According to DFT-r2SCAN, Ba8Pd5Pt [#82] has a states at Fermi level with spin-orbit coupling of 0.43 per eV per atom.
According to DFT-r2SCAN, Dy2HfS5 [#62] (remark: without LO-TO splitting) has a highest zone-center phonon of 367 cm⁻¹.
At the DFT-r2SCAN level, Tl2YNpO8 [#65] shows a mean Bader charge (Tl) of 1.68 e, a mean Bader charge (Y) of 2.27 e, a mean Bader charge (Np) of 2.94 e and a mean Bader charge (O) of -1.07 e.
According to DFT-r2SCAN, Fe2TiGa [Fm-3m] has a unscreened plasma energy of free electrons of 4.17 eV, a lowest plasmon of 16.04 eV, a sunlight absorbed by an opaque piece of 44 %, a daylight through a 10 nm film of 23 % and a mean interband ε2 from 800 to 2500 nm of 29.